Simulation summary

AgCd2AlS4 [I-42m, tetragonal], bands: hse06, direction: fastest, kelvin: 300, field: 100, length: 50, height: 1.02 / ensemble Monte Carlo (on r2SCAN's valleys corrected by HSE06, with an input set by hand) (remark: with an input chosen by hand) / peak drift velocity vp of electrons 1.77 10⁷ cm/s / drop in electron drift velocity from its peak to its value at twice the peak field 32 % / electron drift velocity vd at E = 100 kV/cm 1.66 10⁷ cm/s / average electron velocity over the first 50 nm at 100 kV/cm 1.93 10⁷ cm/s